Calculated properties

[r²SCAN+U] Zn2Mn3O8 (space group #186): root-mean-square displacement of zinc along the c axis at 298 K = 0.076 Å, rms displacement of Zn perpendicular to c at 298 K = 0.071 Å, root-mean-square displacement of manganese along the c axis at 298 K = 0.066 Å, rms displacement of Mn perpendicular to c at 298 K = 0.053 Å, root-mean-square displacement of oxygen along the c axis at 298 K = 0.077 Å, rms displacement of O perpendicular to c at 298 K = 0.068 Å
[r2SCAN] Mg4AlNbO8 (space group #216): a-axis lattice constant = 8.348 Å, volumetric mass density = 3.940 g/cc, mean nearest-neighbour (NN) spacing = 1.895 Å
[r2SCAN] Rh3BiH (space group Pm-3m): unscreened Drude plasma frequency ħω_p = 3.38 eV, lowest plasmon energy = 17.12 eV, solar absorptance of an opaque sample = 39 %, visible light transmission (VLT) through a 10 nm film = 7 %, ⟨ε2^inter⟩ (800–2500 nm) = 19
[r2SCAN] CaMgCoSnS4 (space group Pm): volumetric mass density = 3.45 g/cc, energy above the convex hull of competing phases = 46 meV per atom, E_coh = 4.19 eV per atom
[HSE06] Fe9Co2Pt (space group P4/mmm): magnetization M = 2.5 μB/atom
[r2SCAN] Mg3Pd4Au (space group Pmmm): density of states at the Fermi energy = 0.21 per eV per atom
[r2SCAN] Fe4CoPd (space group #156): rigidity modulus = 79 GPa, Young's modulus E = 207 GPa
[r²SCAN+rVV10] Li3ScPu2Te6 (space group #12): magnetization M = 0.0 μB/atom
[r²SCAN+rVV10] BaYTe2 (space group #166): CIELAB lightness L* = 40, CIELAB a* (+ red, − green) = 0.00, CIELAB b* = -21, chroma in the CIE L*a*b* colour space = 21
[r²SCAN+rVV10] CsCrSnS4 (space group #6): electron effective mass along [100] = 0.40 m_e, electron effective mass along [010] = 0.59 m_e, electron effective mass perpendicular to the ab plane = 6.5 m_e
[r²SCAN+rVV10] 1L-antimonene on an Ag(110) electrode: work of adhesion W_adh for rigid separation = 0.913 J/m², equilibrium interlayer distance deq = 2.39 Å, WF of the contact = 4.191 eV, vacuum-level shift ΔE_vac upon sheet adsorption = -0.068 eV
[r2SCAN] BaSr3O4 (space group #221): nearest-neighbour Ba–O distance = 2.64 Å, nearest-neighbour Sr–O distance = 2.64 Å
[r²SCAN+rVV10] (001)-oriented Si2BP surface (space group #9) (remark: may be polar): surface energy = 1.8 J/m²
[r²SCAN-L] beta-NaFeO2-type magnesium silicon nitride, Sb dopant on a Mg site, 12.5% Sb: net spin magnetization integrated over the cell = 1 μB, maximum site-projected spin moment = 0.294 μB
[r²SCAN+DMFT at 600 K with a fixed double counting, paramagnetic] HfNiAl (space group #189): DMFT bandgap Eg in the PM phase = 0.0 eV, mass enhancement m*/m from DFT+DMFT = 1.06, DMFT Sommerfeld coefficient Cel/T per formula unit = 2.6 mJ/(mol K²), largest equal-time local moment along one axis in DMFT = 1.02 μB, largest screened local moment along one axis from paramagnetic DMFT = 0.04 μB
[r2SCAN] spinel ZnGa2O4 (space group Fd-3m), Pb substituting for Ga, 1 in 8: ΔE_sub = 4.8 eV
[r2SCAN] BaRh4Se8 (space group #12): Vzz at the Ba nucleus = -17.4 ×10²¹ V/m², ηQ(Ba) = 0.78, magnitude of e²qQ/h at the Ba site = 99.0 MHz, highest Ba NQR frequency = 54.3 MHz
[r²SCAN shifted to the HSE06 gap] Cu2UO2(AsO4)2 (space group C2/m): zero-frequency electronic refractive index = 1.83, ε∞ = 3.33, refractive index at a wavelength of 589 nm = 1.86, static electronic birefringence = 0.090, birefringence (λ = 589 nm) = 0.097, Abbe number = 31
[r²SCAN+rVV10] CaYb(CN2)I2 (space group #8): effective mass of electrons in the layer plane = 0.64 m_e, DOS effective mass md* of the conduction band = 1.1 m_e, effective density of states for electrons at T = 300 K = 2.9e+19 per cm³, energy difference between the first and second conduction bands = 0.14 eV, splitting of the top two valence bands = 0.00 eV
[HSE06] wurtzite GaN (space group P63mc), O on N's site next to interstitial N: defect magnetic moment μ in the q = 0 state = 0 μB
[r2SCAN] HfNiPd (space group #107): average Bader volume of Hf = 12.9 Å³, average Bader volume of Ni = 14.6 Å³, average Bader volume of Pd = 18.7 Å³
[r²SCAN+U] ZnCo3Fe8O16 (space group Cm), (010) surface, on: cation (remark: with the H2O split): cation-site H2O adsorption energy = -2.12 eV, cation-site adsorption energy of H2O relative to that of NH3 = -0.42 eV
[HSE06] C8H8Ag2N6O7S (space group #9): computed VBM–CBM gap = 3.2 eV
[r2SCAN] NbP (niobium phosphide) (space group #187), (0001) surface, Nb termination above P: electron work function = 4.4 eV